According to DFT (r2SCAN), trigonal LaMgPt2Ga2 [No. 164] (remark: metallic, and in good metals electrons carry most of the heat) has a ratio of bulk modulus to shear modulus of 4.50, a speed of longitudinal sound waves of 3.77 km s⁻¹, a shear sound velocity of 1.56 km s⁻¹, an average sound velocity of 1.77 km s⁻¹, a Debye temperature (ΘD) of 195 K and a κL,min of 0.53 W/(m K).
According to r2SCAN+rVV10, face-centered cubic Pt(100) deposited on orthorhombic ThSe2(100) has a minimum atom–atom distance between film and substrate of 2.31 Å and a potential step due to the interface dipole of 0.391 eV.
According to r2SCAN+rVV10 with HSE06 band edges, Sr vacancy in Sr4BiI5 [C2/m] (site 4i at 0.17 0 0.11, in the growth that favours it most) (remark: further charges may be stable) has a formation energy with the Fermi level at midgap of 1.44 eV.
According to r2SCAN+rVV10, Sr3SbN [P63/mmc] has a highest phonon frequency ω_max of 541 cm⁻¹, a centroid of the phonon DOS of 165 cm⁻¹, a Debye characteristic temperature from the first moment of the phonon spectrum of 317 K, a widest gap in the phonon density of states of 91 cm⁻¹, an E_ZPE of 30.7 meV/atom and a mass-specific isochoric heat capacity at 298 K of 0.290 J/g·K.